{"formula": "BaRh5As2", "sg": "Immm", "xc": "r2SCAN meta-GGA", "intraband plasma frequency [eV]": 3.33, "root-mean-square Fermi velocity [×10⁵ m/s]": 4.08, "λ × ρ0 [×10⁻¹⁶ Ω m²]": 19.7, "smallest principal plasma frequency [eV]": 2.96, "highest plasma frequency ωp in any direction [eV]": 3.75, "ρλ product along the best axis [×10⁻¹⁶ Ω m²]": 16.4}
{"formula": "Sc6Ni5Cu", "sg": "Cmmm", "xc": "r2SCAN meta-GGA", "free-carrier plasma energy without interband screening [eV]": 5.75, "lowest of the three principal unscreened plasma energies [eV]": 5.60, "first (lowest) plasmon energy [eV]": 13.33, "−Re(ε)/Im(ε) at a wavelength of 633 nm": 0.11, "percentage of solar radiation absorbed by an opaque slab [%]": 40, "daylight transmission at 10 nm thickness [%]": 49}
{"formula": "C2/m As2Te3(100) on Fm-3m NaCl(100)", "xc": "r2SCAN+rVV10 with HSE06 band edges", "Ev(film) - Ev(substrate) [eV]": 2.71, "Ec(film) - Ec(substrate) [eV]": -3.31}
{"formula": "NdRu4B4", "sg": "I41/acd", "xc": "r2SCAN meta-GGA", "imaginary part of the interband dielectric function at 0.5 eV": 39, "imaginary part of the interband dielectric function at 0.75 eV": 24, "imaginary part of the interband dielectric function at 1 eV": 28, "imaginary part of the interband dielectric function at 1.25 eV": 35, "imaginary part of the interband dielectric function at 1.5 eV": 33, "imaginary part of the interband dielectric function at 2 eV": 28}
{"formula": "hexagonal rhenium(10-10) deposited on monoclinic CuNbO3(021)", "xc": "r2SCAN+rVV10", "remark": "this method failed a lab check: work of separation", "ideal work of separation [J/m^2]": 1.97}
{"formula": "CaMoF6", "sg": "R-3", "xc": "r2SCAN+U shifted to the HSE06 gap", "ordinary index no at 589 nm (E ⊥ c)": 1.52, "refractive index nc at 589 nm": 1.54}
{"formula": "SrRhBi", "sg": "P21/m", "xc": "r2SCAN+rVV10", "EFG tensor eigenvalue Vzz for Bi [×10²¹ V/m²]": 29.2, "EFG asymmetry parameter η at the Bi site": 0.38, "magnitude of CQ(Bi) [MHz]": 298, "highest NQR transition frequency for Bi [MHz]": 49.1}
{"formula": "CdHgS2", "sg": "P4/mmm", "xc": "r2SCAN meta-GGA", "volume per atom [Å^3/atom]": 20.8}
{"formula": "aluminate sodalite Ca4Al6O12Te", "xc": "r2SCAN meta-GGA", "remark": "signs depend on the cell's orientation", "second-order NLO tensor element d14 [pm/V]": -0.79}
{"formula": "CdZn3S4", "sg": "P-43m", "xc": "r2SCAN+rVV10", "bulk modulus B0 [GPa]": 76}
{"formula": "Ba5SrS6", "sg": "C2/m", "xc": "PBE0-1/3+SOC", "computed E_gap [eV]": 4.35}
{"formula": "Sn2Ge3SSe4", "sg": "R3m", "xc": "mBEEF", "remark": "doubtful: it includes the strain energy of another functional's geometry", "formation energy from the elements [eV atom⁻¹]": -0.17}
{"formula": "Na2MoO4", "sg": "Fd-3m", "xc": "GGA-PBEsol", "formation energy from the elements [eV atom⁻¹]": -2.08, "experiment": "formation enthalpy = -2.25 eV/atom (298 K)"}
{"formula": "SrMgBi2", "sg": "I4/mmm", "xc": "Meep, on r2SCAN", "248 nm extinction ratio as a wire-grid polarizer [dB]": 24.8, "WGP transmittance at 248 nm [%]": 50}
{"formula": "K3ErY2O6", "sg": "C2/m", "xc": "r2SCAN meta-GGA", "electron effective mass [mₑ]": 0.69}
{"formula": "BiIrMo3O12", "sg": "R-3", "xc": "HSE06 hybrid DFT", "computed E_gap [eV]": 3.06}
{"formula": "C12H6MnN2O4", "sg": "C2/c", "xc": "r2SCAN+rVV10", "bulk modulus B0 [GPa]": 21}
{"formula": "Hf2TiSi2", "sg": "P4/mbm", "xc": "r2SCAN meta-GGA", "formation energy from the elements [eV atom⁻¹]": -0.84}
{"formula": "Rb3(SH)2(SeH)", "sg": "P21/c", "xc": "r2SCAN+rVV10", "net magnetic moment μ [Bohr magnetons per atom]": 0.00}
{"formula": "NiCr2S4", "sg": "C2/m", "xc": "r2SCAN meta-GGA", "pressure dependence ∂νi/∂P of the highest-frequency vibration [cm-1/GPa]": 4.7, "mode Grüneisen parameter γ of the highest optical phonon": 0.99, "lowest mode Grüneisen parameter γi, excluding modes below 50 cm-1": 0.4, "bulk modulus [GPa]": 80}
{"formula": "SnGe4Si", "sg": "Imm2", "case": "at 1.5 GPa", "xc": "HSE12s", "computed E_gap [eV]": 0.67}
{"formula": "Sc3HfCu2", "sg": "P4/mmm", "xc": "HSEsol+SOC", "computed E_gap [eV]": 0.00}
{"formula": "Cu2InGaO4", "sg": "P-3m1", "case": "indium vacancy (V(In))", "xc": "HSE06 hybrid DFT", "charge-state transition level (-3/-2) referenced to the VBM [eV]": 1.09, "charge-state transition level (-3/-2) under the CBM [eV]": 0.78}
{"formula": "hexagonal diamond Si", "sg": "P63/mmc", "case": "(10-10) in-plane biaxial strain of +3%, no out-of-plane cell relaxation", "xc": "HSE06 hybrid DFT", "computed lowest direct bandgap [eV]": 1.546, "experiment": "unstrained Si (diamond, Fd-3m): smallest direct gap = 3.35 eV (0 K, at zone centre)"}